## AgSbS (No. 62)
r2SCAN results
mean atomic volume: 27.1 A^3/atom

## Sr3BiO6 (No. 148)
r2SCAN results
mean atomic volume: 16.5 A^3/atom

## Li3NiCoMnO6 (C2)
LDA results
mean atomic volume: 7.9 A^3/atom

## CuTiNS (No. 166), at p = 4 GPa
r2SCAN results
mean atomic volume: 12.4 A^3/atom

## Hf2MoCo6Al3 (No. 123)
PBEsol results
mean atomic volume: 13.0 A^3/atom

## Pd2AlCu (No. 51), 4:4 superlattice
PBEsol results
mean atomic volume: 13.5 A^3/atom

## BaCaAg2Sn2 (Imm2), -1.5% biaxial strain in the (100) plane
PBEsol results
mean atomic volume: 25.9 A^3/atom

## Ca3Sb2S4Te2 (R-3m), -1.5% biaxial strain in the (0001) plane
MACE-MPA-0+D3(BJ) (machine-learned potential) results
mean atomic volume: 25.4 A^3/atom